Calculated properties

Task: estimate the optB88-vdW result for Y6CoBr10 in P-1, #2 (remark: other calculations of this phase find no net moment).
Answer: total spin moment per formula unit 0.91 μB

Q: What does r2SCAN give for CoSc3O6 in R-3, #148?
A: The total spin moment per formula unit is 0.00 μB.

Task: estimate the r2SCANh result for Ba2HfTiO6 in Fm-3m, #225.
Answer: total spin moment per formula unit 0.00 μB

Q: What does r2SCAN+rVV10 give for AgMgBeAlTe4 in I-4?
A: The total spin moment per formula unit is 0.00 μB.

Task: estimate the rev-vdW-DF2 result for ScBC in Cmcm.
Answer: total spin moment per formula unit 0.00 μB

Q: What does r2SCAN give for TaPt9In2 in P-3m1, #164?
A: The total spin moment per formula unit is 0.00 μB.

Q: What does r2SCAN give for Fe32Ga4Al7Si21 in R3m, #160?
A: The total spin moment per formula unit is 0.00 μB.

Task: estimate the PBE result for Mn3FeSb4 in P2/m (remark: another spin order may be lower).
Answer: total spin moment per formula unit 11.07 μB

Task: estimate the vdW-DF result for H2FeO2 in P-3m1, #164 (remark: other calculations of this phase find no net moment).
Answer: total spin moment per formula unit 4.0 μB

Task: estimate the r2SCAN+rVV10 result for Nb2Se9 in P-1, #2.
Answer: total spin moment per formula unit 0.00 μB

Task: estimate the r2SCAN+U result for cubic ceria.
Answer: total spin moment per formula unit 0.00 μB

Q: What does r2SCAN give for Th2HfO6 in P-3m1, #164?
A: The total spin moment per formula unit is 0.00 μB.

Task: estimate the r2SCAN+rVV10 result for HgZn2O3 in C2/c, #15.
Answer: total spin moment per formula unit 0.00 μB

Task: estimate the r2SCAN+U result for CuMg14NiO16 in Pmmm, #47.
Answer: total spin moment per formula unit 0.00 μB

Task: estimate the r2SCAN result for CoGa2 in P4/mmm, #123 (remark: the magnetic order is undecided).
Answer: total spin moment per formula unit 0.14 μB

Task: estimate the r2SCAN+rVV10 result for GdCu8Cd3InGe3Te4Se12 in Pm, #6 (remark: the magnetic order is undecided).
Answer: total spin moment per formula unit 7.00 μB

Q: What does r2SCAN give for NiAs-type titanium monoselenide?
A: The total spin moment per formula unit is 0.00 μB.

Task: estimate the r2SCAN result for sodium hexanitroiridate(III) in R-3m, #166.
Answer: total spin moment per formula unit 0.00 μB

Task: estimate the r2SCAN result for Mn2BeAl in F-43m, #216.
Answer: total spin moment per formula unit 0.17 μB

Task: estimate the r2SCAN result for BaNbS3 in P63/mmc.
Answer: total spin moment per formula unit 0.00 μB

Q: What does HSE06 give for Cr4AgHgSe8 in F-43m (remark: another spin order may be lower)?
A: The total spin moment per formula unit is 11.22 μB.

Task: estimate the r2SCAN result for SnGeO3 in R-3, #148.
Answer: total spin moment per formula unit 0.00 μB

Task: estimate the r2SCAN result for Cs6RbAs in C2/c, #15 (remark: the magnetic order is undecided).
Answer: total spin moment per formula unit 0.44 μB

Task: estimate the r2SCAN result for In10SnS14 in Pm, #6.
Answer: total spin moment per formula unit 0.00 μB

Task: estimate the r2SCAN+rVV10 result for CrGe3Te2 in R-3m, #166 (remark: the magnetic order is undecided).
Answer: total spin moment per formula unit 2.96 μB

Q: What does r2SCAN+rVV10 give for InSb2Se6 in P-31m, #162?
A: The total spin moment per formula unit is 0.00 μB.

Task: estimate the r2SCAN+U result for Cr5O12 in Pbcn.
Answer: total spin moment per formula unit 0.00 μB

Task: estimate the r2SCAN+rVV10 result for ferric hydroxide in P63, #173.
Answer: total spin moment per formula unit 0.00 μB

Q: What does r2SCAN give for magnesium hexafluorozirconate in Imm2, #44?
A: The total spin moment per formula unit is 0.00 μB.

Task: estimate the r2SCAN result for SrAlF6 in Fm-3m.
Answer: total spin moment per formula unit 1.00 μB

Task: estimate the r2SCAN+rVV10 result for BaScInBr6 in P21, #4.
Answer: total spin moment per formula unit 0.00 μB

Task: estimate the TPSS result for NbVO4 in P-6m2, #187.
Answer: total spin moment per formula unit 0.21 μB